DFT results

cubic PdIrYLa (F-43m, No. 216) by r2SCAN -> Drude plasma energy ħΩ_p 5.09 eV, root mean square (RMS) electron velocity on the Fermi surface 6.30 ×10⁵ m/s, product of resistivity and mean free path 12.3 ×10⁻¹⁶ Ω m²
orthorhombic Zn3PtMg (Cmcm, No. 63) by r2SCAN -> Drude plasma energy ħΩ_p 5.97 eV, root mean square (RMS) electron velocity on the Fermi surface 8.82 ×10⁵ m/s, product of resistivity and mean free path 12.8 ×10⁻¹⁶ Ω m², smallest principal plasma frequency 5.60 eV, largest principal value of ωp 6.34 eV, ρλ along the most favorable axis 11.3 ×10⁻¹⁶ Ω m²
MgCuAl4 (Cmcm) by r2SCAN -> Drude plasma energy ħΩ_p 6.03 eV, root mean square (RMS) electron velocity on the Fermi surface 8.62 ×10⁵ m/s, product of resistivity and mean free path 12.6 ×10⁻¹⁶ Ω m², smallest principal plasma frequency 4.88 eV, largest principal value of ωp 6.98 eV, ρλ along the most favorable axis 9.99 ×10⁻¹⁶ Ω m²
Ru3PtGa4 (Pmmm) by r2SCAN -> Drude plasma energy ħΩ_p 5.19 eV, root mean square (RMS) electron velocity on the Fermi surface 6.72 ×10⁵ m/s, product of resistivity and mean free path 13.2 ×10⁻¹⁶ Ω m², smallest principal plasma frequency 4.61 eV, largest principal value of ωp 5.58 eV, ρλ along the most favorable axis 11.8 ×10⁻¹⁶ Ω m²
tetragonal Ga2CuNb (P4/mmm, No. 123) by r2SCAN -> Drude plasma energy ħΩ_p 5.08 eV, root mean square (RMS) electron velocity on the Fermi surface 8.46 ×10⁵ m/s, product of resistivity and mean free path 16.9 ×10⁻¹⁶ Ω m², smallest principal plasma frequency 5.02 eV, largest principal value of ωp 5.19 eV, ρλ along the most favorable axis 16.2 ×10⁻¹⁶ Ω m²
tetragonal Zn5IrRh2Mg2 (P4/mbm, No. 127) by r2SCAN -> Drude plasma energy ħΩ_p 4.08 eV, root mean square (RMS) electron velocity on the Fermi surface 4.49 ×10⁵ m/s, product of resistivity and mean free path 15.7 ×10⁻¹⁶ Ω m², smallest principal plasma frequency 2.87 eV, largest principal value of ωp 5.79 eV, ρλ along the most favorable axis 9.37 ×10⁻¹⁶ Ω m²
Sc2Cu2P3 (C2/m) by r2SCAN -> Drude plasma energy ħΩ_p 1.26 eV, root mean square (RMS) electron velocity on the Fermi surface 3.48 ×10⁵ m/s, product of resistivity and mean free path 120 ×10⁻¹⁶ Ω m², smallest principal plasma frequency 0.95 eV, largest principal value of ωp 1.53 eV, ρλ along the most favorable axis 85.5 ×10⁻¹⁶ Ω m²
trigonal Ca9Sb3N2 (P-3m1, No. 164) by r²SCAN+rVV10 -> Drude plasma energy ħΩ_p 2.21 eV, root mean square (RMS) electron velocity on the Fermi surface 4.76 ×10⁵ m/s, product of resistivity and mean free path 50.6 ×10⁻¹⁶ Ω m², smallest principal plasma frequency 2.02 eV, largest principal value of ωp 2.30 eV, ρλ along the most favorable axis 47.3 ×10⁻¹⁶ Ω m²
rhombohedral Ga6Zn8Ag (R-3, No. 148) by r2SCAN -> Drude plasma energy ħΩ_p 6.05 eV, root mean square (RMS) electron velocity on the Fermi surface 8.75 ×10⁵ m/s, product of resistivity and mean free path 12.7 ×10⁻¹⁶ Ω m², smallest principal plasma frequency 5.98 eV, largest principal value of ωp 6.18 eV, ρλ along the most favorable axis 12.0 ×10⁻¹⁶ Ω m²
orthorhombic AlNbTa14 (Cmmm, No. 65) by r2SCAN -> Drude plasma energy ħΩ_p 4.59 eV, root mean square (RMS) electron velocity on the Fermi surface 3.64 ×10⁵ m/s, product of resistivity and mean free path 9.20 ×10⁻¹⁶ Ω m², smallest principal plasma frequency 3.62 eV, largest principal value of ωp 5.81 eV, ρλ along the most favorable axis 5.76 ×10⁻¹⁶ Ω m²
hexagonal Ag3Pd2Mg3 (P-62m, No. 189) by r2SCAN -> Drude plasma energy ħΩ_p 6.86 eV, root mean square (RMS) electron velocity on the Fermi surface 9.89 ×10⁵ m/s, product of resistivity and mean free path 11.4 ×10⁻¹⁶ Ω m², smallest principal plasma frequency 6.00 eV, largest principal value of ωp 7.25 eV, ρλ along the most favorable axis 10.7 ×10⁻¹⁶ Ω m²
Nb4AlSb2 (I4/mcm) by r2SCAN -> Drude plasma energy ħΩ_p 2.24 eV, root mean square (RMS) electron velocity on the Fermi surface 3.56 ×10⁵ m/s, product of resistivity and mean free path 39.1 ×10⁻¹⁶ Ω m², smallest principal plasma frequency 1.32 eV, largest principal value of ωp 3.40 eV, ρλ along the most favorable axis 19.3 ×10⁻¹⁶ Ω m²
orthorhombic IrRhMnW (Pmmm, No. 47) by r2SCAN -> Drude plasma energy ħΩ_p 5.51 eV, root mean square (RMS) electron velocity on the Fermi surface 4.36 ×10⁵ m/s, product of resistivity and mean free path 8.30 ×10⁻¹⁶ Ω m², smallest principal plasma frequency 5.35 eV, largest principal value of ωp 5.76 eV, ρλ along the most favorable axis 7.58 ×10⁻¹⁶ Ω m²
orthorhombic AlRh6Sc5 (Immm, No. 71) by r2SCAN -> Drude plasma energy ħΩ_p 3.37 eV, root mean square (RMS) electron velocity on the Fermi surface 5.56 ×10⁵ m/s, product of resistivity and mean free path 25.5 ×10⁻¹⁶ Ω m², smallest principal plasma frequency 3.23 eV, largest principal value of ωp 3.58 eV, ρλ along the most favorable axis 22.9 ×10⁻¹⁶ Ω m²
orthorhombic NiLu (Pnma, No. 62) by r2SCAN -> Drude plasma energy ħΩ_p 4.08 eV, root mean square (RMS) electron velocity on the Fermi surface 4.55 ×10⁵ m/s, product of resistivity and mean free path 14.0 ×10⁻¹⁶ Ω m², smallest principal plasma frequency 3.05 eV, largest principal value of ωp 4.64 eV, ρλ along the most favorable axis 10.5 ×10⁻¹⁶ Ω m²
tetragonal Pt9Mg2Y (P4/mmm, No. 123) by r2SCAN -> Drude plasma energy ħΩ_p 4.73 eV, root mean square (RMS) electron velocity on the Fermi surface 4.13 ×10⁵ m/s, product of resistivity and mean free path 10.1 ×10⁻¹⁶ Ω m², smallest principal plasma frequency 3.48 eV, largest principal value of ωp 5.24 eV, ρλ along the most favorable axis 8.30 ×10⁻¹⁶ Ω m²